First-principles data

formula & space group & method & independent-particle birefringence Δn in the long-wavelength limit & static refractive index in the independent-particle approximation \\
\hline
rhombohedral MgSnB$_{2}$O$_{6}$ & R$\bar{3}$ & r²SCAN with independent particles and HSE06's gap, at long wavelengths & 0.079 & 1.74 \\